{"compound": "Hg₂MgS₃", "space_group": "Immm, orthorhombic", "method": "PBEsol", "N(E) within ~0.2 eV of E_F [states/eV per atom]": 0.280, "isotropic shear modulus μ (Hill approximation) [GPa]": 22.58, "E_Hill [GPa]": 61.85, "Hill-averaged Poisson ratio": 0.370, "longitudinal wave velocity of the polycrystalline aggregate [km s⁻¹]": 3.856, "v_t (polycrystal) [km s⁻¹]": 1.753}
{"compound": "Cu₂SiO₃", "space_group": "Imm2, orthorhombic", "method": "r2SCAN", "B_0 [GPa]": 80}